DFT results

r2SCAN+rVV10 gives non-crystalline SiYAlON (24.4 at.% Si, 10.2 at.% Y, 3 at.% Al, 49.9 at.% O and 12.5 at.% N) (remark: a learned potential made the glass) a harmonic specific heat at 500 K of 0.767 J/g·K and a harmonic specific heat at 600 K of 0.811 J/g·K. r2SCAN+rVV10 predicts that non-crystalline silicon aluminum oxide (Al/(Si+Al) = 0.33) (remark: a learned potential made the glass) has a harmonic specific heat at 500 K of 0.983 J/g·K and a harmonic specific heat at 600 K of 1.05 J/g·K. r2SCAN+rVV10 predicts that non-crystalline Ge–As–Te (34 at.% Ge, 26 at.% As and 40 at.% Te) (remark: a learned potential made the glass) has a harmonic specific heat at 500 K of 0.258 J/g·K and a harmonic specific heat at 600 K of 0.259 J/g·K. r2SCAN+rVV10 gives amorphous Hf54Si25Al21 oxynitride with 30% N (remark: a learned potential made the glass) a harmonic specific heat at 500 K of 0.417 J/g·K and a harmonic specific heat at 600 K of 0.436 J/g·K. r2SCAN+rVV10 predicts that non-crystalline zirconium tantalum silicon oxide (Ta/(Zr+Ta+Si) = 0.09, Si/(Zr+Ta+Si) = 0.06) (remark: a learned potential made the glass) has a harmonic specific heat at 100 K of 0.167 J/g·K, a harmonic specific heat at 150 K of 0.266 J/g·K, a harmonic specific heat at 200 K of 0.342 J/g·K, a harmonic specific heat at 250 K of 0.399 J/g·K, a harmonic specific heat at 300 K of 0.441 J/g·K and a harmonic specific heat at 400 K of 0.494 J/g·K. r²SCAN predicts that a-Zr–Si (79 at.% Zr and 21 at.% Si) (remark: a learned potential made the glass) has a harmonic specific heat at 100 K of 0.203 J/g·K, a harmonic specific heat at 150 K of 0.254 J/g·K, a harmonic specific heat at 200 K of 0.278 J/g·K, a harmonic specific heat at 250 K of 0.292 J/g·K, a harmonic specific heat at 300 K of 0.300 J/g·K and a harmonic specific heat at 400 K of 0.308 J/g·K. r2SCAN+rVV10 gives non-crystalline lanthanum strontium zirconium titanium oxide (Sr/(La+Sr+Zr+Ti) = 0.19, Zr/(La+Sr+Zr+Ti) = 0.17, Ti/(La+Sr+Zr+Ti) = 0.08) (remark: a learned potential made the glass) a harmonic specific heat at 100 K of 0.188 J/g·K, a harmonic specific heat at 150 K of 0.266 J/g·K, a harmonic specific heat at 200 K of 0.319 J/g·K, a harmonic specific heat at 250 K of 0.355 J/g·K, a harmonic specific heat at 300 K of 0.380 J/g·K and a harmonic specific heat at 400 K of 0.409 J/g·K. r2SCAN+rVV10 gives non-crystalline aluminum zirconium oxide (Zr/(Al+Zr) = 0.05) (remark: a learned potential made the glass) a harmonic specific heat at 500 K of 0.962 J/g·K and a harmonic specific heat at 600 K of 1.01 J/g·K. r2SCAN+rVV10 gives non-crystalline zirconium zinc oxide (Zn/(Zr+Zn) = 0.37) (remark: a learned potential made the glass) a harmonic specific heat at 100 K of 0.195 J/g·K, a harmonic specific heat at 150 K of 0.298 J/g·K, a harmonic specific heat at 200 K of 0.376 J/g·K, a harmonic specific heat at 250 K of 0.432 J/g·K, a harmonic specific heat at 300 K of 0.472 J/g·K and a harmonic specific heat at 400 K of 0.522 J/g·K. r2SCAN+rVV10 gives an amorphous solid of 35.0% As, 65.0% Se by atoms (remark: a learned potential made the glass) a harmonic specific heat at 500 K of 0.316 J/g·K and a harmonic specific heat at 600 K of 0.317 J/g·K. r2SCAN+rVV10 predicts that non-crystalline hafnium lanthanum tantalum oxide (La/(Hf+La+Ta) = 0.36, Ta/(Hf+La+Ta) = 0.09) (remark: a learned potential made the glass) has a harmonic specific heat at 100 K of 0.133 J/g·K, a harmonic specific heat at 150 K of 0.191 J/g·K, a harmonic specific heat at 200 K of 0.235 J/g·K, a harmonic specific heat at 250 K of 0.267 J/g·K, a harmonic specific heat at 300 K of 0.289 J/g·K and a harmonic specific heat at 400 K of 0.318 J/g·K. r2SCAN+rVV10 gives non-crystalline SiZrAlCaON (25.2 at.% Si, 6.4 at.% Zr, 3.4 at.% Al, 2.6 at.% Ca, 44.9 at.% O and 17.4 at.% N) (remark: a learned potential made the glass) a harmonic specific heat at 500 K of 0.822 J/g·K and a harmonic specific heat at 600 K of 0.871 J/g·K. r²SCAN predicts that a-Fe–B–P (67 at.% Fe, 26 at.% B and 7 at.% P) (remark: a learned potential made the glass) has a harmonic specific heat at 100 K of 0.230 J/g·K, a harmonic specific heat at 150 K of 0.339 J/g·K, a harmonic specific heat at 200 K of 0.409 J/g·K, a harmonic specific heat at 250 K of 0.456 J/g·K, a harmonic specific heat at 300 K of 0.487 J/g·K and a harmonic specific heat at 400 K of 0.525 J/g·K. r2SCAN+rVV10 gives non-crystalline Sb–Se–S (19 at.% Sb, 47 at.% Se and 34 at.% S) (remark: a learned potential made the glass) a harmonic specific heat at 100 K of 0.236 J/g·K, a harmonic specific heat at 150 K of 0.282 J/g·K, a harmonic specific heat at 200 K of 0.306 J/g·K, a harmonic specific heat at 250 K of 0.320 J/g·K, a harmonic specific heat at 300 K of 0.328 J/g·K and a harmonic specific heat at 400 K of 0.338 J/g·K. r2SCAN+rVV10 predicts that amorphous Sn69In19Ga12 oxide (remark: a learned potential made the glass) has a harmonic specific heat at 100 K of 0.160 J/g·K, a harmonic specific heat at 150 K of 0.238 J/g·K, a harmonic specific heat at 200 K of 0.299 J/g·K, a harmonic specific heat at 250 K of 0.346 J/g·K, a harmonic specific heat at 300 K of 0.380 J/g·K and a harmonic specific heat at 400 K of 0.423 J/g·K. r²SCAN predicts that a-Mo–Ni–Co–B (55 at.% Mo, 17 at.% Ni, 11 at.% Co and 17 at.% B) (remark: a learned potential made the glass) has a harmonic specific heat at 100 K of 0.177 J/g·K, a harmonic specific heat at 150 K of 0.238 J/g·K, a harmonic specific heat at 200 K of 0.273 J/g·K, a harmonic specific heat at 250 K of 0.294 J/g·K, a harmonic specific heat at 300 K of 0.308 J/g·K and a harmonic specific heat at 400 K of 0.325 J/g·K.